First-principles data

| formula | space group | system | functional | remark | result |
|---|---|---|---|---|---|
| Al$_{2}$ZnSc$_{3}$ | #123 | biaxially strained by -1.5% in the (110) plane | MACE-MPA-0 (machine-learned potential) | without LO-TO splitting | top zone-centre optical mode 290 cm-1 |
| amorphous Bi48Ta35Pb17 oxide | - | - | r2SCAN with HSE06's shift | a learned potential made the glass | calculated Tauc optical gap 3.512 eV; refractive index at a wavelength of 633 nm 2.311 |